Simulation summary

Calculations on Ga4CuRh3Sr2 (space group P-4m2, tetragonal) with r2SCAN yield an imaginary dielectric function ε_2 (interband only) at 3 eV of 8.3 and an imaginary dielectric function ε_2 (interband only) at 5 eV of 3.8.
Calculations on Ni2Hf4AsP (space group Pm, monoclinic) with r2SCAN yield an imaginary dielectric function ε_2 (interband only) at 3 eV of 13 and an imaginary dielectric function ε_2 (interband only) at 5 eV of 11.